First-principles data

tetragonal AgSiTe2 (P4_32_12)
functional: r2SCAN+rVV10
volume of the unit cell: 1888 Å³
number of atoms in the cell: 64

tetragonal CaY2GaO (P4/mmm)
functional: SevenNet-0 (machine-learned potential)
conventional cell volume: 103.9 Å³
number of formula units Z: 1

tetragonal TiPd4 (I4/m)
functional: r²SCAN
volume of the conventional unit cell (10 atoms): 149.1 Å³

Hf2Si2SeS (P4mm)
functional: PET-OMAD-S (machine-learned potential)
unit-cell volume: 101.6 Å³
number of atoms in the cell: 6
volume per atom: 16.93 Å³